Task: estimate the r²SCAN+rVV10 result for Br2 Cl1 Cs1 Li2 (Cmcm).
Answer: atomic volume 28.5 Å³/atom

Task: estimate the r²SCAN+U+rVV10 result for Co1 O4 Te1 (P2/m) (absolute temperature 300 K).
Answer: median group velocity vg of the heat carriers in the direction of maximum thermal conductivity 4.2 km/s and median heat-carrier lifetime in the most thermally conductive direction 8.6 ps

Q: What does r²SCAN give for Na3RhF7 (Cm)?
A: The μ_0M_s is 0.079 T.

Q: What does r²SCAN+rVV10 give for In1 Sn5 Te6 (C2/m)?
A: The density of states at the Fermi level with spin-orbit coupling is 0.33 per eV per atom.

Q: What does r²SCAN give for As1 Au1 Eu1 (P63/mmc)?
A: The ε′(633 nm) is 15 and the ε2 at 633 nm is 12.

Q: What does r²SCAN with HSE06 band edges give for chekhovichite (Bi2Te2O5(TeO3)2)?
A: The Fermi-level limit for hole doping measured upward from the top of the valence band is 1.56 eV and the EC − EF at the n-type dopability limit is 1.32 eV.

Task: estimate the r²SCAN result for a substitutionally disordered alloy of (GaxRh1−x)2Se3 (x = 0.75) (Cc) (remark: The cell didn't keep the structure that is given, since its atoms moved up to 1.0 Å from their sites, so its values are those of a distorted form).
Answer: formation energy per atom -0.50 eV per atom

Q: What does r²SCAN+rVV10 give for C12H9BrN2O (P-1)?
A: The modulus of the bromine nuclear quadrupole coupling e²Qq/h is 539 MHz and the max. NQR freq. (Br) is 270 MHz.

Q: What does r²SCAN give for Rh2ZrAl (P4/mmm)?
A: The L* is 77, the color coordinate a* is -3, the yellowness (b*) is 3 and the chroma (C*ab) is 4.

Task: estimate the r²SCAN shifted to the HSE06 gap result for Cl3 O7 Pr3 Si2 (P21).
Answer: index of refraction along b at a wavelength of 589 nm 1.88, index of refraction at 589 nm almost perpendicular to the ab-plane 1.89 and refractive index at 589 nm in a direction 5° from the a axis 1.90

Task: estimate the r²SCAN+U result for YCu3O2(SeO3)2Cl (Pmmn).
Answer: compression modulus 94 GPa

Q: What does LDA give for a neutral C vacancy defect in B2 C1 Pt2 Y1 (I4/mmm) (30-atom host supercell)?
A: The N(E) within ~0.4 eV of EF is 0.330 states/eV per atom.

Q: What does r²SCAN give for Y4Ru3Au (P4/mmm)?
A: The mean Bader charge on yttrium atoms is 1.56 e, the mean Bader charge on ruthenium atoms is -1.58 e and the mean Bader charge on gold atoms is -1.51 e.

Q: What does r²SCAN give for Am1 F6 Fr1 (R-3)?
A: The atomic volume is 20.0 Å³/atom.

Q: What does r²SCAN give for Mg2 Pd3 Y2 (C2/m) (remark: metallic, and in good metals electrons carry most of the heat)?
A: The bulk modulus divided by modulus of rigidity is 2.97, the longitudinal speed of sound is 4.20 km/s, the shear sound velocity is 2.02 km/s, the Debye velocity is 2.27 km/s, the Debye temperature θD is 246 K and the theoretical minimum κL is 0.60 W m⁻¹ K⁻¹.

Task: estimate the r²SCAN+rVV10 result for RbMgScCl6 (P-31c).
Answer: Rb 4p electron count per atom (filled states) 6.0, mean energy of the filled rubidium 4p states measured from the valence band edge -8.08 eV, Sc 3d electron count per atom (filled states) 1.5, Cl 3p electron count per atom (filled states) 5.6 and mean energy of the filled chlorine 3p states measured from the valence band edge -1.12 eV